Calculated properties

crystal & space group & theory & result \\
\hline
B3P2Sb & P-4m2 & PBE0+SOC & conventional cell volume (12 atoms) 161.9 Å³; volume per atom 13.49 Å³ \\
AgZnInTe₃ & Cm & r2SCAN+rVV10 & conventional cell volume (12 atoms) 379.0 Å³; volume per atom 31.58 Å³ \\
Ag₂HgGeTe₂S₂ & C2 & PBEsol & conventional cell volume 426.1 Å³; number of formula units Z 2; volume per atom 26.63 Å³ \\
zinc-blende AlP & - & PBEsol & conventional cell volume (Z = 4) 163.4 Å³ \\
CaZnSiTe₄ & I-4 & r2SCAN & conventional cell volume (Z = 2) 485.0 Å³ \\
Mg₂SiGeSe₆ & R3 & PET-OMAD-S (machine-learned potential) & conventional cell volume (hexagonal axes) 646.2 Å³; number of formula units Z 3 \\
CaZnO2 & P3121 & r2SCAN+D3(BJ) & conventional cell volume (Z = 3) 163.0 Å³ \\
Ag₂PbAlF₈ & P-1 & r2SCAN & conventional cell volume (Z = 1) 170.4 Å³ \\
Lu₂Zr₅O₁₃ & P1 & r2SCAN & conventional cell volume (20 atoms) 238.2 Å³; volume per atom 11.91 Å³ \\
TaW₂C₃ & P6₃/mmc & r2SCAN & conventional cell volume (Z = 2) 127.1 Å³ \\
SrTiSi₂O₇ & Cmcm & rigid-ion Morse (force field) & conventional cell volume 542.3 Å³; number of atoms in the cell 44; volume per atom 12.32 Å³ \\
Ca₂SiTe₄ & I-42m & r2SCAN & conventional cell volume 590.1 Å³; number of formula units Z 2 \\
Cr₂PI & P3m1 & rev-vdW-DF2 & conventional cell volume (4 atoms) 79.73 Å³ \\
Ca3NCl3 & P21/m & r2SCAN & conventional cell volume 313.0 Å³; number of atoms in the cell 14; volume per atom 22.36 Å³ \\
Ca₃Ni₂O₇ & Cmc2₁ & r2SCAN & conventional cell volume 518.9 Å³; number of atoms in the cell 48; volume per atom 10.81 Å³ \\
B11 TiAu & - & r2SCANh & conventional cell volume 66.88 Å³; number of atoms in the cell 4 \\